Computed values

We ran PET-OMat-S+D3(BJ) (machine-learned potential) on tetragonal Al4PSb3 (No. 115) and found that its conventional cell volume is 213.0 Å³ and its number of atoms in the cell is 8.
When La4SnPbO10 (P2/m) is calculated with HSE, the conventional cell volume is 220.3 Å³ and the number of atoms in the cell is 16.
We ran GGA-PBE on tetragonal AlRuBi2O6 (No. 123) and found that its conventional cell volume (Z = 1) is 118.2 Å³ and its volume per atom is 11.82 Å³.
When monoclinic CaBr2Cl4 (No. 10) is calculated with r²SCAN, the conventional cell volume is 210.1 Å³, the number of atoms in the cell is 7 and the volume per atom is 30.01 Å³.
We ran HSE on orthorhombic ScZnCsSe3 (No. 63) and found that its conventional cell volume (Z = 4) is 685.4 Å³.
When ScIn2Ga2N5 (Imm2) is calculated with GGA-PBEsol, the conventional cell volume is 270.2 Å³, the number of atoms in the cell is 20 and the volume per atom is 13.51 Å³.
We ran r²SCAN on CuCoSe4 (P2/m) and found that its conventional cell volume is 116.6 Å³ and its number of formula units Z is 1.
When trigonal CuAl2 (No. 164) is calculated with r²SCAN, the conventional cell volume (3 atoms) is 42.77 Å³.
When tetragonal CoTa3 (No. 123) is calculated with HSE, the conventional cell volume is 64.16 Å³, the number of atoms in the cell is 4 and the volume per atom is 16.04 Å³.
We ran PET-MAD-S 1.6 (machine-learned potential) on trigonal MoVP2 (No. 164) and found that its conventional cell volume (Z = 4) is 221.3 Å³.
When ZnAlBiTe (P3m1) is calculated with r2SCAN+rVV10, the conventional cell volume is 120.1 Å³, the number of atoms in the cell is 4 and the volume per atom is 30.03 Å³.
When Na2Pb7 (P-3m1) is calculated with GGA-PBE, the conventional cell volume (Z = 1) is 313.6 Å³.